| compound | space group | theory | result |
|---|---|---|---|
| Sc2HfS4 | Cmmm | r2SCAN | field gradient Vzz (Sc) -0.92 ×10²¹ V/m²; field gradient's asymmetry (Sc) 0.36; quadrupole coupling size (Sc) 4.89 MHz; highest NQR line (Sc) 1.03 MHz; field gradient Vzz (Hf) -3.54 ×10²¹ V/m²; field gradient's asymmetry (Hf) 0.29 |
| ordered GaSb0.5P0.5 | #122 | r2SCAN | field gradient Vzz (Ga) -1.53 ×10²¹ V/m²; field gradient's asymmetry (Ga) 0.50; quadrupole coupling size (Ga) 6.32 MHz; highest NQR line (Ga) 3.29 MHz; field gradient Vzz (Sb) -1.25 ×10²¹ V/m²; field gradient's asymmetry (Sb) 0.00 |
| Ca3PtZn | #14 | r2SCAN | field gradient Vzz (Zn) -5.38 ×10²¹ V/m²; field gradient's asymmetry (Zn) 0.29; quadrupole coupling size (Zn) 15.9 MHz; highest NQR line (Zn) 4.68 MHz |
| AgAlAs2Cs2 | #72 | r2SCAN+rVV10 | field gradient Vzz (Cs) 1.42 ×10²¹ V/m²; field gradient's asymmetry (Cs) 0.42; quadrupole coupling size (Cs) 0.118 MHz; highest NQR line (Cs) 0.025 MHz; field gradient Vzz (Ag) 5.42 ×10²¹ V/m²; field gradient's asymmetry (Ag) 0.13 |